Simulation summary

SrAlSiN3 [P21] | HSE06 hybrid DFT | formation energy: -1.3 eV per atom
KGdP$_2$O$_7$·2H$_2$O [P2$_1$/c, No. 14] | r2SCAN meta-GGA | effective density of valence states at 300 K: 9e+20 per cm³ | distance to the next valence band of its spin: 0.00 eV | distance to the valence top of the other spin: 0.04 eV